{"compound": "NaMgAs", "space_group": "P4/nmm", "method": "DFT-r2SCAN", "unit cell volume (6 atoms) [Å³]": 137.3}
{"compound": "trigonal Pt₂Ga₃", "space_group": "P3̄m1, No. 164", "method": "DFT-r2SCAN", "unit-cell volume [Å³]": 81.80, "number of atoms in the cell": 5, "volume per atom [Å³]": 16.36}
{"compound": "monoclinic Mo₂S₃Se", "space_group": "P2₁/m, No. 11", "method": "rev-vdW-DF2", "unit cell volume [Å³]": 227.1, "number of formula units Z": 2}
{"compound": "monoclinic CuSi₂P₃", "space_group": "Cc, No. 9", "method": "DFT-r2SCAN", "cell volume V (Z = 4) [Å³]": 427.9}
{"compound": "tetragonal LuNb₂Al₄", "space_group": "I4/mmm, No. 139", "method": "DFT-PBEsol", "volume of the conventional unit cell [Å³]": 249.9, "number of atoms in the cell": 14}
{"compound": "cubic CaNpF₆", "space_group": "Fm3̄m, No. 225", "method": "r²SCAN+U", "conventional cell volume (32 atoms) [Å³]": 693.1}
{"compound": "trigonal K₂SO₄", "space_group": "P3̄m1, No. 164", "method": "DFT-r2SCAN", "unit cell volume [Å³]": 223.7, "number of formula units Z": 2, "volume per atom [Å³]": 15.98}
{"compound": "tetragonal SnGe", "space_group": "P4/nmm, No. 129", "method": "optB88-vdW", "unit cell volume [Å³]": 101.6, "number of formula units Z": 2}
{"compound": "trigonal Cs₂SO₄", "space_group": "P3̄m1, No. 164", "method": "DFT-r2SCAN", "unit cell volume (14 atoms) [Å³]": 294.3, "volume per atom [Å³]": 21.02}
{"compound": "monoclinic LiHTeO₄", "space_group": "Pc, No. 7", "method": "r²SCAN+rVV10", "unit cell volume [Å³]": 148.0, "number of atoms in the cell": 14, "volume per atom [Å³]": 10.57}
{"compound": "rhombohedral Zn₂AgB", "space_group": "R3m, No. 160", "method": "DFT-PBEsol", "volume of the conventional unit cell (hexagonal axes) [Å³]": 156.0, "number of formula units Z": 3, "volume per atom [Å³]": 13.00}
{"compound": "tetragonal KAgC₂", "space_group": "P4/mmm, No. 123", "method": "r²SCAN+D3(BJ)-ATM", "unit-cell volume (4 atoms) [Å³]": 93.75, "volume per atom [Å³]": 23.44}
{"compound": "tetragonal CdHgTe₂", "space_group": "P4̄m2, No. 115", "method": "PET-OMAD-S (machine-learned potential)", "cell volume [Å³]": 137.8, "number of formula units Z": 1}
{"compound": "hexagonal Hf₂ZnB₂", "space_group": "P6̄m2, No. 187", "method": "DFT-r2SCAN", "volume of the unit cell [Å³]": 68.90, "number of atoms in the cell": 5}
{"compound": "Ni2Pt2Al", "space_group": "C2/m", "method": "EAM (force field)", "unit cell volume (Z = 2) [Å³]": 132.4}
{"compound": "tetragonal Co₂ZrSi₂", "space_group": "I4/mmm, No. 139", "method": "DFT-PBEsol", "unit cell volume (10 atoms) [Å³]": 131.5}
{"compound": "monoclinic Zr₄CN₃", "space_group": "P2/m, No. 10", "method": "DFT-PBEsol", "unit-cell volume (Z = 1) [Å³]": 96.34}
{"compound": "orthorhombic In₂TeMoO₈", "space_group": "Cmmm, No. 65", "method": "r²SCAN+D3(BJ)", "unit cell volume (Z = 2) [Å³]": 292.7}
{"compound": "tetragonal YRh₄Si₆", "space_group": "I4̄2m, No. 121", "method": "PET-OMat-S (machine-learned potential)", "cell volume V (22 atoms) [Å³]": 359.7}
{"compound": "orthorhombic Cs₂Pb₂ClF₅", "space_group": "Imm2, No. 44", "method": "r²SCAN+rVV10", "unit cell volume (Z = 2) [Å³]": 478.4}
{"compound": "rhombohedral Li₂Ca₂O₃", "space_group": "R3̄m, No. 166", "method": "DFT-r2SCAN", "unit cell volume (hexagonal axes, 42 atoms) [Å³]": 478.0, "volume per atom [Å³]": 11.38}
{"compound": "Li2CdPbBr6", "space_group": "R3", "method": "DFT-r2SCAN", "cell volume (hexagonal axes, Z = 3) [Å³]": 841.3}
{"compound": "ε-TiH2", "space_group": "I4/mmm", "method": "DFT (LDA)", "unit-cell volume (Z = 2) [Å³]": 40.84}
{"compound": "monoclinic Ga₆P₂As₃Sb", "space_group": "Cm, No. 8", "method": "DFT-HSE06", "unit cell volume (Z = 2) [Å³]": 549.0}